Computed values

| Compound | Symmetry | Method | Cell volume V [Å³] | Number of atoms in the cell |
|---|---|---|---|---|
| orthorhombic LaPdIn$_4$ | No. 63 | r2SCAN meta-GGA | 579.1 | 24 |